Calculated properties

1. In2LaO6Sc in R-3, on the lattice of LaAlIn2O6: r2SCAN (remark: without LO-TO splitting) highest Γ-point phonon frequency 667 cm^-1